{"formula": "GeCl2", "sg": "P42/mnm", "xc": "rev-vdW-DF2", "volume of the unit cell (Z = 2) [Å³]": 158.1, "volume per atom [Å³]": 26.35}
{"formula": "hexagonal Hg3K2Sb", "sg": "P-6m2", "xc": "r²SCAN", "volume of the conventional unit cell (6 atoms) [Å³]": 196.9, "volume per atom [Å³]": 32.81}